Formula	Symmetry	Method	Result
Cu$_{3}$Ta$_{2}$O$_{8}$	P$\bar{1}$, no. 2	r2SCAN with the gap of HSE06, with independent particles	193 nm k value of the film 0.52; refractive index n of the film at 193 nm 2.60
TiWIr$_{2}$Pt$_{2}$Zn$_{2}$	P$\bar{4}$m2, no. 115	r2SCAN, with independent particles	193 nm k value of the film 2.13; refractive index n of the film at 193 nm 1.47; film thickness required to reach an optical density of 3 at 193 nm 51 nm
SrZnOSe	R3m, no. 160	r2SCAN with the gap of HSE06, with independent particles	193 nm k value of the film 1.31; refractive index n of the film at 193 nm 2.26
tau-MnAl	-	r2SCAN, with independent particles	193 nm k value of the film 2.27; refractive index n of the film at 193 nm 1.64; film thickness required to reach an optical density of 3 at 193 nm 47 nm
NiPt(CN)$_{6}$	Fm$\bar{3}$m, no. 225	r2SCAN with the gap of HSE06, with independent particles	193 nm k value of the film 0.07; refractive index n of the film at 193 nm 1.84